[r²SCAN] In₂AgCu₂MgY₃ (Amm2, orthorhombic): formation energy = -0.40 eV/atom
[GFN1-xTB (tight binding)] Ga₄N₃As (P3m1, trigonal), +3% uniaxial strain along [1-100]: lowest Γ-point phonon frequency excluding acoustic modes (imaginary reported as negative) = 40.31 1/cm
[r²SCAN] Mg3Pt2Zn2 (C2/m): reflectance at 450 nm = 23 %, reflectance at 550 nm = 74 %, reflectance at 633 nm = 82 %, reflectance at 650 nm = 82 %
[r²SCAN] ZrIrPdIn (F-43m) (remark: metallic, and in good metals electrons carry most of the heat): bulk/shear modulus ratio = 5.02, speed of longitudinal sound waves = 4.35 km/s, v_t = 1.73 km/s, mean sound speed = 1.96 km/s, θ_D = 224 K, κ_L,min = 0.64 W/(m·K)
[r2SCAN+rVV10] TiSe (101̄0) deposited on KCuO₂ (010): shortest nearest-neighbor distance across the interface = 3.36 Å, interface dipole potential step ΔV = 0.945 eV
[r2SCAN+rVV10] InBaNaSe₃ (Cmcm, orthorhombic): m_h* (∥ a) = 0.56 mₑ, m_h* along b = 2.0 mₑ, m_h* (∥ c) = 4.2 mₑ
[r²SCAN] SrLaScO4 (Cmc21) (remark: has imaginary modes): high-frequency dielectric constant = 4.21, refractive index = 2.05, birefringence δ = 0.039, reflectance R (hν < E_g) = 0.119, α_e = 12.7 Å³ per formula unit, wavenumber of the highest-lying longitudinal polar phonon = 739 1/cm
[r2SCAN + SOC] TaScLa₂O₇ (Imma, orthorhombic), valence-band holes: Seebeck coefficient S at T = 600 K and doping concentration 1e+18 cm⁻³ = 724 μV/K, Seebeck coefficient S at T = 600 K and doping concentration 1e+19 cm⁻³ = 525 μV/K, Seebeck coefficient S at T = 600 K and doping concentration 1e+20 cm⁻³ = 329 μV/K, Seebeck coefficient S at T = 600 K and doping concentration 1e+21 cm⁻³ = 144 μV/K
[r2SCAN + SOC] ordered SnSe₁.₅S₀.₅ (P1̄, triclinic) (remark: The undoped crystal's own electrons and holes change the coefficient by 10 μV/K or more up to 10¹⁸ per cm³ at 600 K and up to 10¹⁹ at 900 K, and the second set's often at heavier doping and lower temperature too. Those values, of which some even have their sign reversed, hang on the gap, and on giving electrons and holes the same relaxation time. r2SCAN usually makes a gap too narrow. HSE06 gives these bands a gap of 1.06 eV): intrinsic carrier concentration at 600 K = 1.9e+17 cm⁻³, intrinsic carrier concentration at 900 K = 3.7e+18 cm⁻³
[r²SCAN] AgZr₄Hf (P4/mmm, tetragonal): principal component of the electric field gradient at the hafnium site = 5.26 ×10²¹ V/m², quadrupole asymmetry parameter for hafnium = 0.00, absolute value of the nuclear quadrupole coupling constant of hafnium = 429 MHz, highest zero-field quadrupole resonance frequency of the Hf nuclei = 91.8 MHz, principal component of the electric field gradient at the silver site = -5.10 ×10²¹ V/m², quadrupole asymmetry parameter for silver = 0.00
[r²SCAN] OsMo₂Ta₃ (P3̄m1, trigonal): G = 125 GPa, Young's modulus of elasticity = 323 GPa
[r2SCAN+rVV10] Pm₂PrRb₃S₆ (C2/m, monoclinic): formation energy = -2.13 eV/atom
[r2SCAN+rVV10] Cs4ICl3 (Cmmm): theoretical E_gap = 4.64 eV
[r²SCAN] NiAsTe (P2₁3, cubic): cell volume per atom = 18.8 Å³ per atom
[r²SCAN] Pt₇ScP₂ (I4/mmm, tetragonal): reflectance at 450 nm = 56 %, reflectance at 550 nm = 56 %, reflectance at 633 nm = 55 %, reflectance at 650 nm = 54 %
[r²SCAN] InScK₂O₄ (P6̄m2, hexagonal), +2% biaxial strain in the (0001) plane, other dimensions held: electron band mass = 0.49 mₑ